Calculated properties

r²SCAN gives C on Si's site next to vanadium (V, which isn't a vacancy) on Si's site in 4H-SiC (P63mc) a lowest energy found relative to the nearest pair (charge +1, 4.36 Å apart) of 0.03 eV.